Simulation summary

r2SCAN predicts that ZnAl2Se2S2 (space group C2) (remark: signs depend on the cell's orientation) has a d23 coefficient for second-harmonic generation of -10.7 pm/V, a d16 coefficient for second-harmonic generation of 9.40 pm/V, a d22 coefficient for second-harmonic generation of 1.82 pm/V and a d14 coefficient for second-harmonic generation of 0.87 pm/V. r2SCAN gives rhombohedral barium titanate (remark: signs depend on the cell's orientation) a d33 coefficient for second-harmonic generation of 20.9 pm/V, a d31 coefficient for second-harmonic generation of 7.82 pm/V and a d22 coefficient for second-harmonic generation of 1.19 pm/V. r2SCAN gives ZnInF4 (space group P1) (remark: signs depend on the cell's orientation) a d14 coefficient for second-harmonic generation of 0.14 pm/V, a d32 coefficient for second-harmonic generation of 0.04 pm/V, a d31 coefficient for second-harmonic generation of -0.02 pm/V and a d23 coefficient for second-harmonic generation of -0.02 pm/V. r2SCAN gives RbZn<sub>2</sub>(BO<sub>3</sub>)Cl<sub>2</sub> (space group R32, rhombohedral) (remark: signs depend on the cell's orientation) a d11 coefficient for second-harmonic generation of -0.61 pm/V.